{"formula": "Hf2N", "sg": "#166", "xc": "RPA@r2SCAN", "ΔE (vs. P-3m1 phase) [meV per atom]": 95.24}